Computed values

formula & space group & functional & energy of formation [eV/atom] & experiment \\
\hline
LaV$_2$Si$_2$C & No. 123 & r²SCAN & -0.7 & - \\
LiZrAsS & No. 160 & HSE & -1.3 & - \\
Cs$_2$LiAl$_3$F$_{12}$ & No. 166 & r2SCAN0 & -3.8 & - \\
Mg$_3$Ni$_2$As & No. 227 & r²SCAN & -0.3 & - \\
KN$_3$ & No. 166 & AM05 & -0.2 & KN3 (I4/mcm): formation enthalpy = -0.33 kcal/mol \\
CsAlTi$_2$O$_6$ & No. 71 & r2SCAN+rVV10 & -3.2 & - \\
CaMn(CO3)2 & P21/c & r2SCAN+U & -2.2 & - \\
PbSb2S4 & R-3m & r2SCAN+rVV10 & -0.4 & - \\
simple cubic Sb & - & r2SCAN+rVV10 & 0.0 & Sb (amorphous, IV explosive): formation enthalpy = 2.54 kcal/mol (298 K) \\
MnMoBr$_4$ & No. 112 & r2SCAN+U+rVV10 & -0.9 & - \\
BaP$_7$ & No. 2 & r2SCAN+rVV10 & -0.4 & - \\
NaAlSi & P4/nmm & r²SCAN & -0.1 & - \\
LiPbInO4 & Imma & r²SCAN & -1.5 & - \\
LuInTe & No. 129 & r2SCAN+rVV10 & -0.9 & - \\
KBa$_2$NPo & No. 26 & r2SCAN+rVV10 & -1.0 & - \\
CaAl$_2$ThO$_6$ & No. 31 & r²SCAN & -3.6 & - \\